Calculated properties

At the DFT-r2SCAN level, TaRuNa₂O₆ [P2₁/c] shows a volume of the unit cell (20 atoms) of 223.8 Å³.
According to DFT-PBEsol, Al2InB3Sb3As3 [Cm] has a unit cell volume (24 atoms) of 510.7 Å³ and a volume per atom of 21.28 Å³.
According to DFT-PBEsol, LaMg₄ [I4/m] has a unit cell volume (10 atoms) of 255.9 Å³.
At the GAM level, Ga₂Mg [I4/mmm] shows a unit cell volume of 111.8 Å³ and a number of atoms in the cell of 6.
At the PET-MAD-S 1.6 (machine-learned potential) level, Sr3SnS4 [Pm-3m] shows a unit cell volume (8 atoms) of 215.4 Å³.
According to DFT-r2SCAN, Pt2AuZn3 [P4/mmm] has a unit cell volume (Z = 1) of 88.09 Å³ and a volume per atom of 14.68 Å³.
At the DFT-PBEsol level, Sn₅Mg₂Te₈ [P-3m1] shows a unit cell volume (15 atoms) of 482.0 Å³.
According to r2SCAN+rVV10, MnRb₂I₅Br [I4mm] has a cell volume (18 atoms) of 669.2 Å³.